First-principles data

1. CeLaRb₂S₄ (space group P2/m, No. 10): r2SCAN+rVV10 b-axis hole effective mass 24 m_e
2. Mg₂Si (111)/WSe₂ (0001) heterojunction: r2SCAN+rVV10 with HSE06 band edges VBM of the film relative to the substrate 1.04 eV, CBM of the film relative to the substrate 0.17 eV